{"compound": "Ti2CuZn5", "space_group": "I4/mmm, No. 139", "method": "DFT (r2SCAN)", "bulk modulus [GPa]": 116}
{"compound": "PrCuS2", "space_group": "P21/c", "method": "DFT (r2SCAN)", "remark": "4f levels left out", "energy above hull [meV/atom]": 0.0, "density [g/cm³]": 5.49}
{"compound": "La2In", "space_group": "Pnma, No. 62", "method": "DFT (r2SCAN)", "volume [Å³/atom]": 33}
{"compound": "trirutile CoTa2O6", "method": "r²SCAN+rVV10", "remark": "in its own antiferromagnetic order", "net moment [μB/atom]": 0.0}
{"compound": "LiZnCl3", "space_group": "C2/m, No. 12", "system": "neutral interstitial Xe atom (Xe_i), 30-atom supercell", "method": "HSEsol", "theoretical widest gap near the Fermi level [eV]": 5.164, "theoretical gap between filled and empty levels [eV]": 5.164}
{"compound": "EuPt4B", "space_group": "P6/mmm, No. 191", "method": "DFT (r2SCAN)", "density [g/cm³]": 15.8}
{"compound": "tellurantimony (Sb2Te3)", "system": "electron carriers", "method": "HSE06 with spin–orbit coupling", "Seebeck coefficient at 900 K (doping 1e+19 per cm³) [μV/K]": -67, "Seebeck coefficient at 900 K (doping 1e+20 per cm³) [μV/K]": -154}
{"compound": "CaCoTeO6", "space_group": "C2, No. 5", "method": "r²SCAN+U", "energy above hull [meV/atom]": 7, "density [g/cm³]": 4.87, "formation energy with spin-orbit coupling [eV/atom]": -1.699}
{"compound": "Ba3TaAs3O", "space_group": "Pnma, No. 62", "system": "Sn at the As position (Sn_As)", "method": "the study of a defect (r²SCAN+rVV10, along one configuration coordinate)", "width of the defect's emission band at half its height, at 300 K [eV]": 0.25, "defect's Huang-Rhys factor": 8.4}
{"compound": "MgHg4Te5 (1 0 0) surface", "space_group": "I-4m2, No. 119", "system": "top layer MgHg4Te5, then MgHg4Te5", "method": "r²SCAN+rVV10", "tensile surface stress averaged over directions [N/m]": 0.3}
{"compound": "Y5GeSe5", "space_group": "C2/m", "method": "r²SCAN+rVV10", "width of hyperbolic range [eV]": 0.00, "mean interband ε2 from 800 to 2500 nm": 2.0}
{"compound": "W6PCl17", "space_group": "C2, No. 5", "method": "r²SCAN+U+rVV10", "elastic constant (C44) [GPa]": 7.1, "elastic constant (C55) [GPa]": 12.0, "elastic constant (C66) [GPa]": 10.4, "elastic constant (C15) [GPa]": 3.4, "elastic constant (C25) [GPa]": -1.5, "elastic constant (C35) [GPa]": -4.3}
{"compound": "La3PdO6", "space_group": "R-3, No. 148", "system": "absolute temperature 300 K", "method": "DFT (r2SCAN)", "lattice thermal conductivity [W/(m K)]": 5.1, "isotopically pure lattice thermal conductivity [W/(m K)]": 5.1, "lattice thermal conductivity in 100 nm grains [W/(m K)]": 3.1, "lattice thermal diffusivity [mm²/s]": 2.3, "isochoric heat capacity [MJ/(m³ K)]": 2.27, "heat capacity weighted anharmonic linewidth percent of frequency": 2.2}
{"compound": "NH4V(HPO3)2", "space_group": "Cmc21, No. 36", "method": "r²SCAN+U+rVV10", "electrons per atom (filled shells, N 2p)": 4.2, "band centre from the valence band top (filled shells, N 2p) [eV]": -8.72, "electrons per atom (filled shells, H 1s)": 0.7, "band centre from the valence band top (filled shells, H 1s) [eV]": -7.16, "electrons per atom (filled shells, V 3d)": 3.0, "band centre from the valence band top (filled shells, V 3d) [eV]": -2.31}
{"compound": "CaLaIn2", "space_group": "I4/mmm, No. 139", "method": "DFT (r2SCAN)", "remark": "metallic, and in good metals electrons carry most of the heat", "bulk over shear modulus": 1.79, "longitudinal sound speed [km/s]": 3.77, "transverse sound speed [km/s]": 2.13, "mean sound speed [km/s]": 2.37, "Debye temperature [K]": 228, "minimum lattice thermal conductivity [W/(m K)]": 0.47}
{"compound": "Cs5AuO2Te", "space_group": "P4/mmm, No. 123", "method": "LAK", "mean electron mass [m_e]": 1.02}
{"compound": "Zr6Ti12O", "space_group": "R-3m", "method": "hybrid DFT (HSE06)", "theoretical band gap [eV]": 0.0}
{"compound": "CaIrCu (0 0 1) surface", "space_group": "Imma, No. 74", "method": "DFT (r2SCAN)", "surface energy [J/m2]": 1.3}
{"compound": "RhPt2", "space_group": "P-3m1, No. 164", "method": "DFT (r2SCAN)", "shear modulus [GPa]": 93.5, "Young's modulus [GPa]": 249, "Poisson ratio": 0.33, "density [g/cm³]": 18.3, "hydrostatic bulk modulus [GPa]": 246, "universal anisotropy index": 0.44}
{"compound": "Y6CTe3S2", "space_group": "C2/m, No. 12", "method": "DFT (r2SCAN)", "states at Fermi level with spin-orbit coupling [per eV per atom]": 0.40}
{"compound": "V2O3F3", "space_group": "P1, No. 1", "method": "r²SCAN+U", "gap slope with pressure [meV/GPa]": -43.5, "theoretical gap slope with log volume [eV]": 1.11, "theoretical least direct gap slope with log volume [eV]": 0.94, "log moment slope with log volume": 0.20, "hydrostatic bulk modulus [GPa]": 25.5}
{"compound": "CaAgBi2", "space_group": "P4/mmm, No. 123", "method": "r²SCAN+rVV10", "reflectance (450 nm) [%]": 55, "reflectance (550 nm) [%]": 62, "reflectance (633 nm) [%]": 71, "reflectance (650 nm) [%]": 71}
{"compound": "Fr2Ag2TiSe4", "space_group": "C222, No. 21", "method": "DFT (r2SCAN)", "r2SCAN gap without the coupling [eV]": 1.62}
{"compound": "Cu2GeTe3", "space_group": "Imm2, No. 44", "system": "(010) plane strained biaxially by +2%", "method": "hybrid DFT (HSE06)", "volume [Å³/atom]": 28}
{"compound": "Sr3Ti2O6", "space_group": "Imm2", "method": "DFT (r2SCAN)", "theoretical band gap [eV]": 0.0}
{"compound": "CsZn3F9", "space_group": "P6/mmm, No. 191", "method": "DFT (r2SCAN)", "states at the Fermi level per eV per atom of its element (Zn 3d)": 0.50, "states at the Fermi level per eV per atom of its element (F 2p)": 0.35}
{"compound": "Sr6SnO8", "space_group": "Fm-3m, No. 225", "system": "absolute temperature 300 K", "method": "DFT (r2SCAN)", "frequency below which heat is carried in 100 nm grains (50%) [cm-1]": 78, "frequency below which heat is carried in 100 nm grains (90%) [cm-1]": 194}
{"compound": "Bi5Ir2O12", "space_group": "C2/m, No. 12", "method": "DFT (r2SCAN)", "elastic constant (C44) [GPa]": 42.3, "elastic constant (C55) [GPa]": 39.2, "elastic constant (C66) [GPa]": 48.7, "elastic constant (C15) [GPa]": 21.8, "elastic constant (C25) [GPa]": -1.4, "elastic constant (C35) [GPa]": -3.7}
{"compound": "IrGaAl4", "space_group": "I41/amd, No. 141", "method": "DFT (r2SCAN)", "bulk modulus [GPa]": 104}
{"compound": "NiPdIr4Si4", "space_group": "C2/m", "method": "HISS", "volume [Å³/atom]": 14}
{"compound": "CrVO4-type InVO4(001)/cubic AgBr(110) heterointerface", "method": "r²SCAN+rVV10 with HSE06 band edges", "valence offset (film less substrate) [eV]": -1.87, "conduction offset (film less substrate) [eV]": 0.83}
{"compound": "BaReN3", "space_group": "Cmcm, No. 63", "method": "HISS+SOC", "theoretical band gap [eV]": 0.0}